First-principles data

compound	symmetry	theory	MFP above which phonons contribute half of κ_L at 300 K from the Boltzmann transport equation with r²SCAN+U [nm]	four-phonon contribution to the total scattering rate of heat-carrying phonons at 300 K (BTE, r2SCAN+U) [%]
SmMoO3	Cmcm	r²SCAN+U	36.8	4.0
Cr2RaO6	Cmcm	r²SCAN+U	4.6	13.8
Fe7Si4O16	P21/c	r²SCAN+U	39.9	5.3